Simulation summary

[LDA] FeCuS3 in R-3: magnetic moment = 0.00 μB per formula unit
[r²SCAN+U] triclinic MoAgPO4F2 in #2: net moment = 0.00 μB/formula unit
[r²SCAN+rVV10] RbTaN2Br6 in I-4m2: magnetic moment per formula unit = 0.00 μB
[r2SCAN] orthorhombic LiSi2N3 in #36: magnetic moment = 0.00 μB/formula unit
[r2SCAN] cubic Fe3NbTe4 in #215 (remark: another spin order may be lower): net moment per formula unit = 9.00 μB
[B3LYP] monoclinic diphosphorus pentoxide in #5: magnetic moment = 0.00 μB per formula unit
[r2SCAN] Sc4O in Cmm2: magnetic moment = 0.00 μB/formula unit
[r²SCAN+rVV10] orthorhombic ZnTl2Br4 in #62: total magnetic moment per formula unit = 0.00 μB
[r²SCAN+U] monoclinic Li6MnFeC2O14P2 in #6: total magnetic moment = 0.00 μB per formula unit
[r²SCAN+U] monoclinic Mo2Ra3O9 in #8: magnetic moment = 0.00 μB/formula unit
[r2SCAN] tetragonal Al2Os3Ge3 in #118: net magnetic moment = 0.00 μB/formula unit
[r2SCAN] orthorhombic Ni10MgSc in #47: magnetic moment per formula unit = 4.52 μB
[r2SCAN] orthorhombic Os2AlLiO8 in #65: total spin moment per formula unit = 0.00 μB
[r2SCAN] tetragonal GaCdHg2Mg4 in #140: net magnetic moment = 0.00 μB per formula unit
[HSE06] tetragonal Mg3AsN in #140: total spin moment = 0.00 μB per formula unit
[PBE] güggenite (Cu2MgO3) (remark: doubtful): total magnetic moment = 0.29 μB/formula unit
[r2SCAN] Cs2Ni3TiF12 in R-3m (remark: another spin order may be lower): net magnetic moment = 2.00 μB/formula unit
[r²SCAN+rVV10] SrLaTcN4 in Pnma: magnetic moment = 0.00 μB per formula unit
[r2SCAN] cubic HgGd in #221: net moment per formula unit = 7.81 μB
[LDA] NaSc7HfTiN10 in R3m: magnetic moment = 0.00 μB/formula unit
[r2SCAN] hexagonal BeB2C2 in #194: total spin moment = 0.00 μB per formula unit
[r2SCAN] tetragonal Be2IrOsSi in #129: magnetic moment = 0.00 μB/formula unit
[LDA] hexagonal VWSe2Te2 in #187 (remark: another spin order may be lower): total spin moment = 0.82 μB per formula unit
[r²SCAN+U+rVV10] MnSb2F12 in P-1: magnetic moment = 0.00 μB per formula unit